Simulation summary

PET-OMat-S (machine-learned potential) predicts that ordered GaP0.8Sb0.2 in #119 has a G_VRH of 40.65 GPa, a modulus of elasticity (Hill average) of 101.2 GPa, a C11 of 125.6 GPa, a C12 of 25.74 GPa, a C13 of 47.45 GPa and a C33 of 104.1 GPa. PET-OMat-S (machine-learned potential) predicts that LiMgSc8Cu2Zn4 in #10 has a G_VRH of 33.10 GPa, a modulus of elasticity (Hill average) of 85.18 GPa, a Poisson's ratio (Voigt–Reuss–Hill average) of 0.287, a longitudinal wave velocity of the polycrystalline aggregate of 5.107 km/s, a polycrystalline transverse sound velocity of 2.793 km/s and a Debye temperature from elastic constants of 347.1 K. PET-MAD-S 1.6 (machine-learned potential) gives Cs2Te5 in #12 a G_VRH of 7.35 GPa, a modulus of elasticity (Hill average) of 18.78 GPa, a Poisson's ratio (Voigt–Reuss–Hill average) of 0.277, a longitudinal wave velocity of the polycrystalline aggregate of 2.188 km/s, a polycrystalline transverse sound velocity of 1.215 km/s and a Debye temperature from elastic constants of 115.0 K. PET-OMat-S (machine-learned potential) gives Nb4Pd3PtSi8 in #121 a G_VRH of 66.47 GPa, a modulus of elasticity (Hill average) of 174.7 GPa, a C11 of 335.0 GPa, a C12 of 77.46 GPa, a C13 of 98.41 GPa and a C33 of 212.8 GPa. PET-OMat-S (machine-learned potential) predicts that La5InSe4 in I4/m has a G_VRH of 26.69 GPa, a modulus of elasticity (Hill average) of 69.11 GPa, a C11 of 121.2 GPa, a C12 of 32.28 GPa, a C13 of 15.44 GPa and a C33 of 135.6 GPa. PBEsol predicts that YS2 in P21/c has a G_VRH of 51.51 GPa, a modulus of elasticity (Hill average) of 129.7 GPa, a Poisson's ratio (Voigt–Reuss–Hill average) of 0.259, a longitudinal wave velocity of the polycrystalline aggregate of 6.012 km/s, a polycrystalline transverse sound velocity of 3.427 km/s and a Debye temperature from elastic constants of 422.6 K. PET-MAD-S 1.6 (machine-learned potential) predicts that Ru2As3N in #6 has a G_VRH of 113.2 GPa, a modulus of elasticity (Hill average) of 278.8 GPa, a Poisson's ratio (Voigt–Reuss–Hill average) of 0.232, a longitudinal wave velocity of the polycrystalline aggregate of 6.264 km/s, a polycrystalline transverse sound velocity of 3.700 km/s and a Debye temperature from elastic constants of 497.5 K. SevenNet-0 (machine-learned potential) gives BaPbCl4 in P4/mmm a G_VRH of 8.75 GPa, a modulus of elasticity (Hill average) of 23.97 GPa, a C11 of 42.04 GPa, a C12 of 28.19 GPa, a C13 of 20.53 GPa and a C33 of 53.23 GPa. MACE-MPA-0 (machine-learned potential) gives Al4BN4Sb in #160 a G_VRH of 21.99 GPa, a modulus of elasticity (Hill average) of 61.96 GPa, a C11 of 268.2 GPa, a C12 of 147.9 GPa, a C13 of 42.85 GPa and a C33 of 132.1 GPa. LDA gives zinc-blende ScN a G_VRH of 44.74 GPa, a modulus of elasticity (Hill average) of 122.7 GPa, a C11 of 188.0 GPa, a C12 of 143.7 GPa, a C44 of 71.40 GPa and a Poisson's ratio (Voigt–Reuss–Hill average) of 0.371. PET-MAD-S 1.6 (machine-learned potential) gives In5BSb6 in #21 a G_VRH of 24.60 GPa, a modulus of elasticity (Hill average) of 63.05 GPa, a Poisson's ratio (Voigt–Reuss–Hill average) of 0.281, an empirically estimated Vickers hardness of 3.715 GPa, a longitudinal wave velocity of the polycrystalline aggregate of 3.734 km/s and a polycrystalline transverse sound velocity of 2.060 km/s. SevenNet-l3i5+D3(BJ) (machine-learned potential) predicts that Sc3H2FBr3I3 in #8 has a G_VRH of 11.05 GPa, a modulus of elasticity (Hill average) of 29.30 GPa, a maximum zone-centre vibrational frequency of the computational cell of 970.1 1/cm, a formation energy referenced to the R3m phases of ScHBrI and ScFBrI of -23.38 meV per atom and a Poisson's ratio (Voigt–Reuss–Hill average) of 0.326. PBEsol predicts that MnNiSn in #194 has a G_VRH of 48.17 GPa, a modulus of elasticity (Hill average) of 128.6 GPa, a C11 of 214.9 GPa, a C12 of 140.1 GPa, a C13 of 53.98 GPa and a C33 of 246.3 GPa. PET-MAD-S 1.6 (machine-learned potential) predicts that Sr6As3P in Cm (remark: doubtful: it relaxed to a cell whose proportions differ from the given one's by over 8%) has a G_VRH of 11.36 GPa, a modulus of elasticity (Hill average) of 29.35 GPa, a maximum zone-centre vibrational frequency of the computational cell of 228.5 1/cm, a formation energy referenced to the P-3m1 phases of Sr3P2 and Sr3As2 of 1.745 meV per atom, a Poisson's ratio (Voigt–Reuss–Hill average) of 0.291 and a longitudinal wave velocity of the polycrystalline aggregate of 3.133 km/s. MACE-MPA-0 (machine-learned potential) gives La2CdZnP2O2 in #115 a G_VRH of 36.40 GPa, a modulus of elasticity (Hill average) of 93.74 GPa, a C11 of 149.2 GPa, a C12 of 46.90 GPa, a C13 of 45.33 GPa and a C33 of 100.4 GPa. EAM (force field) gives Fe3Pt2Ni5 in #10 a G_VRH of 42.23 GPa, a modulus of elasticity (Hill average) of 116.6 GPa, a Poisson's ratio (Voigt–Reuss–Hill average) of 0.381, a longitudinal wave velocity of the polycrystalline aggregate of 4.226 km/s, a polycrystalline transverse sound velocity of 1.853 km/s and a Debye temperature from elastic constants of 276.0 K. SevenNet-l3i5 (machine-learned potential) predicts that Y8Fe in P-62m has a G_VRH of 10.19 GPa, a modulus of elasticity (Hill average) of 28.41 GPa, a C11 of 58.36 GPa, a C12 of 42.84 GPa, a C13 of 37.00 GPa and a C33 of 54.36 GPa. SevenNet-0 (machine-learned potential) predicts that Zr3HfSb2As2 in #187 has a G_VRH of 25.55 GPa, a modulus of elasticity (Hill average) of 70.37 GPa, a C11 of 108.5 GPa, a C12 of 77.33 GPa, a C13 of 94.01 GPa and a C33 of 136.8 GPa. PET-OMat-S (machine-learned potential) gives SnHg5S6 in #10 a G_VRH of 15.26 GPa, a modulus of elasticity (Hill average) of 40.39 GPa, a Poisson's ratio (Voigt–Reuss–Hill average) of 0.324, a longitudinal wave velocity of the polycrystalline aggregate of 2.696 km/s, a polycrystalline transverse sound velocity of 1.376 km/s and a Debye temperature from elastic constants of 162.4 K. PET-MAD-S 1.6 (machine-learned potential) predicts that Cu2HgGeS2Te2 in #42 has a G_VRH of 20.20 GPa, a modulus of elasticity (Hill average) of 54.19 GPa, a Poisson's ratio (Voigt–Reuss–Hill average) of 0.341, a longitudinal wave velocity of the polycrystalline aggregate of 3.683 km/s, a polycrystalline transverse sound velocity of 1.808 km/s and a Debye temperature from elastic constants of 209.1 K. MACE-MPA-0 (machine-learned potential) predicts that Mn6FeCo5 in #71 has a G_VRH of 98.86 GPa, a modulus of elasticity (Hill average) of 248.3 GPa, a Poisson's ratio (Voigt–Reuss–Hill average) of 0.256, a longitudinal wave velocity of the polycrystalline aggregate of 6.150 km/s, a polycrystalline transverse sound velocity of 3.523 km/s and a Debye temperature from elastic constants of 511.6 K. MACE-MPA-0 (machine-learned potential) predicts that LaNiGe in #194 has a G_VRH of 21.49 GPa, a modulus of elasticity (Hill average) of 58.77 GPa, a C11 of 111.0 GPa, a C12 of 79.34 GPa, a C13 of 49.38 GPa and a C33 of 96.64 GPa. PBEsol gives RbCdInCl6 in #149 a G_VRH of 6.53 GPa, a modulus of elasticity (Hill average) of 17.34 GPa, a C11 of 34.87 GPa, a C12 of 18.47 GPa and a C13 of 11.73 GPa. PET-OMat-S (machine-learned potential) gives ZnHg3TeSe3 in #8 a G_VRH of 16.26 GPa, a modulus of elasticity (Hill average) of 43.16 GPa, a Poisson's ratio (Voigt–Reuss–Hill average) of 0.328, a longitudinal wave velocity of the polycrystalline aggregate of 2.994 km/s, a polycrystalline transverse sound velocity of 1.517 km/s and a Debye temperature from elastic constants of 162.4 K.